DFT results

[r²SCAN+rVV10] Li2BeZnGa2As4 (P-4m2): energy above competing phases = 41 meV/atom
[dielectric-dependent PBE0] amorphous Al0.5Hf0.5O1.07N0.46 on GaN (remark: a learned potential made the glass): computed insulator gap = 4.772 eV
[r²SCAN] Ca8PtN4 (F-43m): mean electronic permittivity = 12.17
[r²SCAN] HfZrTiZn (P4mm): interband ε2 (3 eV) = 17, interband ε2 (5 eV) = 9.2
[r²SCAN] BaMgAu5Si2 (P4/mmm): states at the Fermi level = 0.32 per eV per atom
[PET-OMat-S (machine-learned potential)] VFeRhPt (Pmmm): energy of formation = -0.38 eV/atom
[r²SCAN] VPt2Au (P4/mmm): net moment = 0.00 μB/atom
[HSE12+SOC] Ca2MgCu4Ga3 (P-4m2): computed band gap = 0.00 eV
[r²SCAN] V4CoRh4 (I4/mmm): electrons per atom (filled shells, V 3d) = 3.8, band centre from the Fermi level (filled shells, V 3d) = -2.11 eV, electrons per atom (filled shells, Co 3d) = 7.8, band centre from the Fermi level (filled shells, Co 3d) = -2.39 eV, electrons per atom (filled shells, Rh 4d) = 8.2, band centre from the Fermi level (filled shells, Rh 4d) = -3.48 eV
[r²SCAN] CuTcF7 (C2/c): nearest neighbours (Tc–F) = 1.83 Å, nearest neighbours (Cu–F) = 1.85 Å
[r²SCAN+rVV10] K4CeY3Te8 (R-3m): electron density of states mass = 2.0 m_e, effective density of conduction states at 300 K = 7.3e+19 per cm³, distance to the next conduction band of its spin = 0.00 eV, distance to the conduction bottom of the other spin = 0.04 eV, hole density of states mass = 16 m_e, effective density of valence states at 300 K = 1.6e+21 per cm³
[HSE06] Cd2Zn2SeTe3 (Cm) (remark: doubtful: it includes the strain energy of another functional's geometry): energy of formation = -0.64 eV/atom
[r²SCAN] CaCu6Zn6 (Immm): colour CIELAB (L*) = 91, colour CIELAB (a*) = 0.00, colour CIELAB (b*) = 6, colour CIELAB (C*) = 6
[r²SCAN] Ti3NbS6 (R-3): mean Bader charge (Ti) = 1.71 e, mean Bader charge (Nb) = 1.60 e, mean Bader charge (S) = -1.12 e
[PET-OMat-S (machine-learned potential)] MgMn2HgSTe3 (Pm) (remark: not the ground state): lowest optical phonon at the zone centre (negative if imaginary) = 18.24 cm⁻¹
[r²SCAN+U] Ba2MnO4 (Pna21): nearest neighbours (Mn–O) = 1.76 Å, nearest neighbours (Ba–O) = 2.62 Å